Calculated properties

Formula	Space group	Functional	Result
Mn-Al compound MnAl2	Cmmm, no. 65	DFT (r2SCAN)	Mn–Al nearest-neighbor distance 2.64 Å; Al–Al nearest-neighbor distance 2.65 Å
Sc-Pd-Zn compound Sc2Pd3Zn2	C2/m, no. 12	DFT (r2SCAN)	Pd–Zn nearest-neighbor distance 2.54 Å; Sc–Pd nearest-neighbor distance 2.71 Å
Ca-La-Ag compound Ca2LaAg3	P4/mmm, no. 123	DFT (r2SCAN)	Ca–Ag nearest-neighbor distance 3.21 Å; La–Ag nearest-neighbor distance 3.27 Å
zircon-type CrEuO4	-	DFT (r2SCAN)	Cr–O nearest-neighbor distance 1.67 Å; Eu–O nearest-neighbor distance 2.42 Å